Computed values

HgMgGe2As4 (I-4) was studied in r2SCANh, where its conventional cell volume equals 396.1 Å³, its number of atoms in the cell equals 16 and its volume per atom equals 24.76 Å³. Within r2SCAN+rVV10, PbAg7 (Fm-3m) is found to have a conventional cell volume of 581.7 Å³, a number of atoms in the cell of 32 and a volume per atom of 18.18 Å³.